{"formula": "zinc-blende gallium phosphide", "case": "point defect S_P", "xc": "HSE06 hybrid DFT", "net spin moment (charge +1) [μB]": 0}
{"formula": "4H-silicon carbide", "case": "C_Si-Nᵢ pair", "xc": "HSE06 hybrid DFT", "remark": "the host may rearrange around C_Si–N_i(+3); C_Si–N_i can rearrange into a lower defect", "net spin moment (charge +3) [μB]": 0}